crystal & symmetry & theory & isochoric specific heat at 298 K [J/(g K)] \\
\hline
nitratine (sodium nitrate) & - & r2SCAN meta-GGA & 0.963 \\
defect chalcopyrite HgIn₂Te₄ & - & r2SCAN+rVV10 & 0.181 \\
Ba3Co2RuO9 & Cm & r2SCAN+U & 0.383 \\
Cu2InGaSe4 & I-4 & r2SCAN meta-GGA & 0.303 \\
cobalt carbonate & No. 62 & r2SCAN+U & 0.649 \\
Ba2SrCaO4 & P2/m & r2SCAN meta-GGA & 0.391 \\
Rb2K2BeAs2 & R-3m & r2SCAN+rVV10 & 0.401 \\
Ag2BeSiTe4 & I-4 & r2SCAN+rVV10 & 0.241 \\
SrSi₆N₈ & No. 44 & r2SCAN meta-GGA & 0.587 \\
MgCd4Se5 & I-4 & r2SCAN+rVV10 & 0.274 \\
ScTaSi₂O₈ & No. 119 & r2SCAN meta-GGA & 0.478 \\
MnIn₂AlS₆ & No. 15 & r2SCAN meta-GGA & 0.445 \\
Ca₆TeSe₅ & No. 12 & r2SCAN+rVV10 & 0.374 \\
CoAlO₃ & No. 148 & r2SCAN+U & 0.596 \\
ScWF6 & R-3 & r2SCAN+U & 0.489 \\
BaLa₂CoS₅ & No. 140 & r2SCAN meta-GGA & 0.331 \\
InAlN2 & Pmc21 & r2SCAN meta-GGA & 0.406 \\
CaSnB₂S₆ & No. 148 & r2SCAN meta-GGA & 0.543 \\
Mg4CdS5 & P3m1 & r2SCAN meta-GGA & 0.598 \\
gallium tantalate & No. 12 & r2SCAN meta-GGA & 0.353 \\
Ag3AuSe2 & I4132 & r2SCAN meta-GGA & 0.216 \\
NaCdVO₄ & No. 63 & r2SCAN meta-GGA & 0.544 \\
Li₄BiRhO₆ & No. 5 & r2SCAN meta-GGA & 0.541 \\
lithium aluminum nitride & No. 206 & r2SCAN meta-GGA & 1.29 \\